Calculated properties

## C5HfTi4 (I4/mmm, #139), partner: MgO(001)
r²SCAN+rVV10 results
work of adhesion to MgO(001) by r2SCAN+rVV10: 2.33 J/m²